Simulation summary

With r²SCAN with HSE06 band edges, we obtain for a lutetium antisite on the tantalum site in M-type LuTaO4 (C2/c, no. 15) (remark: further charges may be stable) a zero phonon line (electron capture at charge -1) of 4.14 eV, a relaxation energy (electron capture at charge -1) of 1.04 eV, a mean phonon energy (electron capture at charge -1) of 46 meV, a lower bound on the Huang Rhys factor (electron capture at charge -1) of 22.7, a classical barrier to nonradiative capture (electron capture at charge -1) of 2.29 eV and an emission peak if radiative (electron capture at charge -1) of 3.09 eV.